Calculated properties

DFT-r2SCAN gives BiInAu2 (space group R-3m) an average Bader volume per Au atom of 25.9 Å³, an average Bader volume per In atom of 19.0 Å³ and an average Bader volume per Bi atom of 25.1 Å³. r2SCAN+rVV10 gives Ca4SbTe2I (space group I4/mmm) an average Bader volume per Ca atom of 15.1 Å³, an average Bader volume per Sb atom of 52.7 Å³, an average Bader volume per Te atom of 50.4 Å³ and an average Bader volume per I atom of 46.4 Å³. DFT-r2SCAN gives Zn2MgLaGe2 (space group P-3m1) an average Bader volume per La atom of 23.5 Å³, an average Bader volume per Mg atom of 6.3 Å³, an average Bader volume per Zn atom of 18.0 Å³ and an average Bader volume per Ge atom of 26.7 Å³. r2SCAN+rVV10 predicts that Al2Sr3Sb4 (space group C2/c) has an average Bader volume per Sr atom of 21.5 Å³, an average Bader volume per Al atom of 10.6 Å³ and an average Bader volume per Sb atom of 51.5 Å³. r2SCAN+rVV10 gives C3H5ClN2O (space group P21/c) an average Bader volume per C atom of 10.0 Å³, an average Bader volume per H atom of 4.1 Å³, an average Bader volume per O atom of 15.0 Å³, an average Bader volume per N atom of 11.3 Å³ and an average Bader volume per Cl atom of 33.1 Å³. DFT-r2SCAN predicts that Rb2CaSnO4 (space group I-4) has an average Bader volume per Rb atom of 26.9 Å³, an average Bader volume per Ca atom of 13.8 Å³, an average Bader volume per Sn atom of 14.4 Å³ and an average Bader volume per O atom of 20.3 Å³. r2SCAN+U predicts that Fe3La2CaO9 (space group Pnma) has an average Bader volume per Ca atom of 11.8 Å³, an average Bader volume per La atom of 17.1 Å³, an average Bader volume per Fe atom of 7.1 Å³ and an average Bader volume per O atom of 12.1 Å³.